DFT results

With PBE, we obtain for rock-salt CdO a volume of the conventional unit cell of 108.1 Å³, a number of formula units Z of 4 and a volume per atom of 13.52 Å³.
With MACE-MPA-0 (machine-learned potential), we obtain for Ta1 Ti2 Zr1 [Fm-3m, no. 225] a cell volume V of 298.3 Å³ and a number of atoms in the cell of 16.
With r²SCAN+rVV10, we obtain for Bi1 F5 Sn1 [C2, no. 5] a cell volume (140 atoms) of 2104 Å³ and a volume per atom of 15.03 Å³.
With r²SCAN+rVV10, we obtain for Cu2Sb [P4/nmm] a cell volume V (6 atoms) of 95.40 Å³.
With RPBE, we obtain for beta-Ga<sub>2</sub>O<sub>3</sub> a volume of the conventional unit cell of 225.6 Å³ and a number of atoms in the cell of 20.
Calculations on Sc2FeCo2 [Immm] with r2SCAN yield a cell volume of 154.8 Å³ and a number of atoms in the cell of 10.
Calculations on vacancy-ordered double perovskite Cs<sub>2</sub>SnBr<sub>6</sub> with PBEsol yield a unit-cell volume of 1262 Å³ and a number of atoms in the cell of 36.
Calculations on Mn1 Re2 Ta1 [Fm-3m, no. 225] with r2SCAN yield a volume of the conventional unit cell of 241.4 Å³ and a number of atoms in the cell of 16.
With r2SCAN, we obtain for Be1 Cs2 H4 [Pnma, no. 62] a unit-cell volume of 541.8 Å³ and a number of atoms in the cell of 28.
With PBE+U, we obtain for As1 Gd2 Ni1 P1 [P6<sub>3</sub>/mmc, no. 194] a volume of the conventional unit cell of 207.9 Å³, a number of atoms in the cell of 10 and a volume per atom of 20.79 Å³.
Calculations on K2 O5 Ta2 [P4<sub>2</sub>/mmc, no. 131] with r2SCAN yield a volume of the unit cell of 253.3 Å³ and a number of atoms in the cell of 18.
With SevenNet-l3i5 (machine-learned potential), we obtain for Hf6 N8 Ti1 Zr1 [Cm, no. 8] a conventional cell volume of 370.4 Å³ and a number of atoms in the cell of 32.
Calculations on Ba1 Ca5 O6 [C2/m, no. 12] with rigid-ion Morse (force field) yield a unit cell volume of 352.7 Å³ and a number of formula units Z of 2.
With r2SCAN, we obtain for Co1 Ge8 Lu4 [Pmm2, no. 25] a cell volume V of 247.3 Å³, a number of formula units Z of 1 and a volume per atom of 19.02 Å³.
With r2SCAN, we obtain for MgCd2Zn2S5 [Imm2] a unit cell volume of 447.9 Å³, a number of formula units Z of 2 and a volume per atom of 22.39 Å³.
With r²SCANh, we obtain for Be1 Mg11 O36 Zn24 [Fmm2, no. 42] a volume of the conventional unit cell (Z = 4) of 3326 Å³.
With PBE, we obtain for B1 Ga1 P2 [P-4m2, no. 115] a unit-cell volume (4 atoms) of 64.60 Å³ and a volume per atom of 16.15 Å³.
With EAM (force field), we obtain for Fe2Pt3PdNi2 [Pmm2] a unit cell volume (Z = 1) of 102.3 Å³.
With MACE-MPA-0 (machine-learned potential), we obtain for Cu1 Mn1 N1 Ni2 [P4/mmm, no. 123] (remark: not the ground state) a unit cell volume of 54.47 Å³ and a number of formula units Z of 1.
With r²SCAN-L, we obtain for C2 N2 Nb3 Ti1 [P4/mmm, no. 123] a cell volume (8 atoms) of 86.12 Å³ and a volume per atom of 10.76 Å³.
With EAM (force field), we obtain for Ag3 Al1 Co4 [Cm, no. 8] a volume of the conventional unit cell of 225.8 Å³ and a number of formula units Z of 2.
With PBEsol, we obtain for Ag3P11 [Cm] a volume of the conventional unit cell of 554.5 Å³ and a number of atoms in the cell of 28.
With RPBE, we obtain for Ag1 K2 S4 V1 [Fddd, no. 70] a conventional cell volume (Z = 8) of 1929 Å³.
With PBEsol, we obtain for Au3 In2 Sb5 [R3m, no. 160] (remark: doubtful) a unit cell volume (hexagonal axes, Z = 3) of 920.3 Å³.
With PBE+D3(BJ), we obtain for Al1 B5 P6 [P-6m2, no. 187] a cell volume (Z = 1) of 202.5 Å³.
With HSE06, we obtain for Ge1 In2 S1 Te2 [P3m1, no. 156] a unit cell volume (Z = 1) of 165.2 Å³.
With PET-MAD-S 1.6 (machine-learned potential), we obtain for Ba3 Po4 Sr1 [Pm-3m, no. 221] a conventional cell volume (8 atoms) of 354.4 Å³.
Calculations on cubic RbMnF<sub>3</sub> with PBEsol yield a unit cell volume (5 atoms) of 74.43 Å³.
Calculations on Pd1 Pt1 S2 [P4<sub>2</sub>/m, no. 84] with r2SCAN yield a cell volume V of 276.3 Å³ and a number of atoms in the cell of 16.
With PET-OMat-S (machine-learned potential), we obtain for As1 Nb1 P3 Ta3 [Cm, no. 8] a cell volume V of 262.2 Å³ and a number of formula units Z of 2.
Calculations on Tb2HfS5 [Pnma] with r2SCAN yield a unit cell volume of 649.9 Å³, a number of atoms in the cell of 32 and a volume per atom of 20.31 Å³.
With r2SCAN, we obtain for Ag4 Lu1 O8 Sc1 [I-4, no. 82] a volume of the conventional unit cell (Z = 2) of 333.0 Å³.